Calculated properties

Compound, Symmetry, Method, Static Kurtz–Perry effective NLO coefficient d_KP [pm/V], Largest zero-frequency second-harmonic coefficient d for co-polarized fields [pm/V]
defect chalcopyrite zinc aluminum telluride, -, "r²SCAN, static, by perturbation theory", 34.17, 46.68
Li2CaGeO4, I-42m, "r²SCAN, static, by perturbation theory", 0.65, 0.88
rhombohedral VNbK2O6, #160, "r²SCAN, static, by perturbation theory", 21.18, 27.23
tetragonal Al3InAs4, #121, "r²SCAN, static, by perturbation theory", 34.13, 46.62
trigonal Sn2MgF6, #156, "r²SCAN, static, by perturbation theory", 0.60, 1.08
cubic ReLuSrH6, #216, "r²SCAN, static, by perturbation theory", 19.67, 26.88
rhombohedral Nb2NaRbO6, #160, "r²SCAN, static, by perturbation theory", 16.13, 20.75
Sc4O4(OH)3F, Cm, "r²SCAN, static, by perturbation theory", 3.95, 5.90
rhombohedral Tl3CO3F, #160, "r²SCAN, static, by perturbation theory", 16.67, 24.57